DFT results

Compound	Space group	Theory	Bulk modulus [GPa]
La₃Al₃Ge₂	Cmcm, #63	DFT (r2SCAN)	67
Ir₃Si₄	Pnma, #62	DFT (r2SCAN)	217
In₃Bi₃TeSe₅	Cm, #8	DFT-PBEsol	34
AlGa₂B₃N₆	P31m, #157	PET-OMat-S (machine-learned potential)	232